Simulation summary

r²SCAN+rVV10 run on Nb7Se12 (space group C2/m) finished: electrons per atom (filled shells, Nb 4d) = 4.2, band centre from the Fermi level (filled shells, Nb 4d) = -2.63 eV, electrons per atom (filled shells, Se 4p) = 4.3, band centre from the Fermi level (filled shells, Se 4p) = -3.32 eV
r²SCAN+rVV10 run on C₂₄H₃₄O₂S₂ (space group P1̄) finished: electrons per atom (filled shells, C 2p) = 2.9, band centre from the valence band top (filled shells, C 2p) = -4.30 eV, electrons per atom (filled shells, H 1s) = 0.7, band centre from the valence band top (filled shells, H 1s) = -4.61 eV, electrons per atom (filled shells, O 2p) = 4.6, band centre from the valence band top (filled shells, O 2p) = -2.90 eV